DFT results

V5AlC2 [Immm] by DFT-r2SCAN → unit cell volume 182.9 Å³, number of formula units Z 2
Sn5Si7 [Cm] by DFT-PBEsol → unit cell volume (24 atoms) 651.4 Å³, volume per atom 27.14 Å³
ScAu [Pm-3m] by DFT-PBEsol → unit cell volume (Z = 1) 37.83 Å³
TiNbAlC [P-6m2] by rev-vdW-DF2 → unit cell volume (8 atoms) 113.2 Å³
MgAg6In5 [C2/m] by DFT-r2SCAN → unit cell volume (24 atoms) 484.3 Å³
MnAg2SnTe4 [I-42m] by DFT-PBEsol → unit cell volume (16 atoms) 501.4 Å³
KCdWNbO6 [F-43m] by DFT-r2SCAN → unit cell volume 499.0 Å³, number of formula units Z 4
sphalerite zinc telluride by PET-OMat-S+D3(BJ) (machine-learned potential) → unit cell volume 225.6 Å³, number of atoms in the cell 8
CdScAsS [R3m] by DFT-r2SCAN → unit cell volume (hexagonal axes, Z = 3) 322.5 Å³
Cd7S4Se3 [R3m] by DFT-PBEsol → unit cell volume (hexagonal axes, 42 atoms) 1097 Å³, volume per atom 26.13 Å³
Cu2ZrS3 [C2/m] by DFT-PBEsol → unit cell volume 433.2 Å³, number of atoms in the cell 24
Y2Zr5O13 [P1] by DFT-r2SCAN → unit cell volume (20 atoms) 240.8 Å³, volume per atom 12.04 Å³
MgAu2Zn [P4/mmm] by DFT-r2SCAN → unit cell volume 65.84 Å³, number of formula units Z 1, volume per atom 16.46 Å³
plumbous oxide (PbO) [R3m] by DFT-HSE06 → unit cell volume (hexagonal axes) 116.6 Å³, number of formula units Z 3
Nb4ZnGaC2 [P-6m2] by N12 → unit cell volume (Z = 1) 113.4 Å³
Be2SnSiP4 [I-4] by DFT-r2SCAN → unit cell volume 291.8 Å³, number of formula units Z 2
Pt3Ag2 [Cmcm] by DFT-r2SCAN → unit cell volume 1272 Å³, number of formula units Z 16, volume per atom 15.90 Å³
MnAu2 [I4/mmm] by DFT-PBEsol → unit cell volume 96.06 Å³, number of atoms in the cell 6, volume per atom 16.01 Å³
SeO2 [P21/m] by r2SCAN+rVV10 → unit cell volume 544.0 Å³, number of atoms in the cell 36
BaAgSi6 [P4/mmm] by HISS+SOC → unit cell volume (8 atoms) 154.9 Å³
Yb3Sn5 [Cmcm] by DFT-r2SCAN → unit cell volume (Z = 4) 845.4 Å³
lambda-praseodymium orthoborate by DFT-r2SCAN → unit cell volume 240.6 Å³, number of formula units Z 4, volume per atom 12.03 Å³
InGaAs2 [Cm] by DFT-r2SCAN → unit cell volume 204.9 Å³, number of formula units Z 2
sodium metaantimonate (NaSbO3) [Pm-3m] by DFT-r2SCAN → unit cell volume 59.30 Å³, number of formula units Z 1, volume per atom 11.86 Å³